Computed values

As measured, AgMo6Se8 (R-3) has a band gap of 0 eV (Chevrel phase, a metal, no gap). With r2SCAN meta-GGA, we obtain for Chevrel-phase AgMo6Se8 a theoretical energy band gap of 0.0 eV.

Calculations on rhombohedral CuFe(PO4)2 (No. 146) with HSE06 hybrid DFT yield a largest magnitude of the magnetisation integrated over one Fe-centred atomic sphere of 4.00 Bohr magnetons and a largest magnitude of the magnetisation integrated over one Cu-centred atomic sphere of 1.18 Bohr magnetons.

With r2SCAN+rVV10, we obtain for hexagonal PbI2(0001) [4H polytype]/hexagonal MoS2(0001) a W_sep of 0.207 J m-2, a minimum atom–atom distance between film and substrate of 3.68 Å and an interfacial dipole energy of -0.0712 eV.

Calculations on cubic ScNi3H (No. 221) (double counting: fixed, bands: r2scan, kelvin: 600) with r2SCAN+DMFT at 600 K with a fixed double counting yield a relative DMFT spectral weight of the magnetic ions at the poorer gap edge (taken as 0 for no gap or a gap set by a wide band) of 0.00 %.

Calculations on Y3RuAg (C2/m) with r2SCAN meta-GGA yield a bulk modulus K of 66 GPa.

With r2SCAN meta-GGA, we obtain for orthorhombic Sc6Ag5In (No. 65) a C44 of 52.7 GPa, a C55 of 54.9 GPa and a C66 of 22.7 GPa.

With r2SCAN and r2SCAN+rVV10, we obtain for orthorhombic CaSn2S5 (No. 59) a high-frequency relative permittivity of 5.12, a lattice contribution to the permittivity ε_latt of 5.58, a refractive index of 2.26, a birefringence magnitude of 0.075, a R (below E_g) of 0.150 and an electronic part of the polarisability (α_el) of 29.6 Å³ per formula unit.

Calculations on orthorhombic La3ScO6 (No. 36) with r2SCAN meta-GGA yield a bulk modulus K of 117 GPa.